First-principles data

trigonal Hf$_{4}$As$_{3}$P (P$\bar{3}$m1) / r²SCAN / permittivity at 633 nm (ε1) -1.7 / permittivity at 633 nm (ε2) 20
LT-lithium cobalt oxide / GW (G₀W₀@r²SCAN) / theoretical band gap 2.9 eV
triclinic C$_{14}$H$_{12}$N$_{2}$S$_{4}$ (P$\bar{1}$) / HSE06+D3(BJ) (remark: doubtful) / electron effective mass 2.16 m_e
K2MgZnF6 (P4/mmm) / r²SCAN, with faces that a learned potential relaxed and DFT didn't / formation energy of a 5 nm particle, from slabs that a learned potential relaxed and DFT didn't -3.135 eV per atom
rhombohedral GaAuBi$_{2}$ (R3m), under 6 GPa pressure / r²SCAN+D4 / density of states within about 0.2 eV of the Fermi level 0.376 states/eV per atom / mean Fermi velocity 7.722 10⁵ m/s
In$_{6}$S$_{7}$(100) covered by ZrIr$_{3}$(110) / r²SCAN+rVV10 (remark: this method failed a lab check: work of separation) / work of separation 2.71 J/m²
monoclinic Mo$_{2}$As$_{3}$ (C2/m) / r²SCAN / elastic constant (C11) 174 GPa / elastic constant (C12) 108 GPa / elastic constant (C13) 46.2 GPa / elastic constant (C22) 188 GPa / elastic constant (C23) 90.6 GPa / elastic constant (C33) 287 GPa
triclinic CrO(SeO$_{4}$) (P$\bar{1}$) / r²SCAN / isochoric specific heat at 298 K 0.589 J/(g K)